Compound; Symmetry; Functional; Re ε_r at 633 nm wavelength; Imaginary relative permittivity (2nk) at 633 nm
YMgRu; P-62m, no. 189; r²SCAN; -4.4; 29
Nb2Rh3Zn; P4/mmm, no. 123; r²SCAN; -1.4; 31
Ta5Cr4Ru; P4/mmm, no. 123; r²SCAN; 7.9; 25
La3YS4; Cmmm, no. 65; r²SCAN; -3.6; 2.2